Computed values

ZrNbO3N in P2_1 by HSE06 -> total magnetic moment per formula unit 0.00 μB
Ba2LaBiO6 in C2/m by HSE06 -> total magnetic moment per formula unit 0.00 μB
Sr2GaGeP in P21/m by r²SCAN -> total magnetic moment per formula unit 0.00 μB
La2WO6 in P-3 by r2SCAN+U -> total magnetic moment per formula unit 0.00 μB
Co2Pt3O8 in R-3m by r2SCAN+U -> total magnetic moment per formula unit 0.00 μB
Y3ThFe8 in R3m by r²SCAN -> total magnetic moment per formula unit 15.25 μB
AlAsO4 in F-43m by PBE -> total magnetic moment per formula unit 0.00 μB
BaGeF6 in R-3 by r2SCAN+rVV10 -> total magnetic moment per formula unit 0.00 μB
CrCo6Ga5 in Cmmm by r²SCAN -> total magnetic moment per formula unit 0.00 μB
V3Mn2ReCo3Pt3 in P-1 by r²SCAN (remark: doubtful; another spin order may be lower) -> total magnetic moment per formula unit 7.24 μB
LaMn2BiO in Cmcm by r2SCAN+rVV10 -> total magnetic moment per formula unit 0.00 μB
VPd3 in P63/mmc by HISS (remark: other calculations of this phase find no net moment) -> total magnetic moment per formula unit 2.76 μB
Ba4Ce2O7 in Cmce by r²SCAN -> total magnetic moment per formula unit 0.00 μB
TaWCo3Cu in R3m by WC (remark: another spin order may be lower) -> total magnetic moment per formula unit 2.52 μB
Np2Pt2In in P4/mbm by r2SCAN+SOC (remark: other calculations of this phase find no net moment) -> total magnetic moment per formula unit 7.08 μB
Sr3IrCr2O9 in C2/c by PBE+U -> total magnetic moment per formula unit 0.00 μB
tausonite (SrTiO3) by r2SCANh -> total magnetic moment per formula unit 0.00 μB
Y5Fe5In in Cmcm by PBE (remark: another spin order may be lower) -> total magnetic moment per formula unit 2.36 μB
Ba3Ag2O5 in Pbca by HSE06 -> total magnetic moment per formula unit 0.00 μB
GdBi23Cu8O48 in C2 by r2SCAN+U (remark: the magnetic order is undecided) -> total magnetic moment per formula unit 7.00 μB
YMn2ReO6 in P21 by r²SCAN -> total magnetic moment per formula unit 0.00 μB
U10Si9 in C2/m by r²SCAN -> total magnetic moment per formula unit 0.00 μB
β-FeB by PBE -> total magnetic moment per formula unit 1.20 μB
PbGa2O5 in Cmcm by HSE06 -> total magnetic moment per formula unit 0.00 μB
MgTi2Au in P4/mmm by r²SCAN (remark: the magnetic order is undecided) -> total magnetic moment per formula unit 1.18 μB
Li6BN3 in R-3 by r²SCAN -> total magnetic moment per formula unit 0.00 μB
ScPo in P6_3/mmc by r²SCAN -> total magnetic moment per formula unit 0.00 μB
Gd2NiRu3 in R-3m by r²SCAN -> total magnetic moment per formula unit 13.56 μB
InPo in Fm-3m by r²SCAN -> total magnetic moment per formula unit 0.00 μB
Bi3Fe2NiO9 in C2/m by r²SCAN -> total magnetic moment per formula unit 0.00 μB
Y3Cr2Si3 in Cmcm by PBE (remark: another spin order may be lower) -> total magnetic moment per formula unit 4.71 μB
RbIr4Ge3 in P4/mmm by r²SCAN -> total magnetic moment per formula unit 0.00 μB